Calculated properties

PET-OMAD-S (machine-learned potential) predicts that ZrSi₂O₆ [C222] has a unit cell volume (Z = 2) of 308.2 Å³.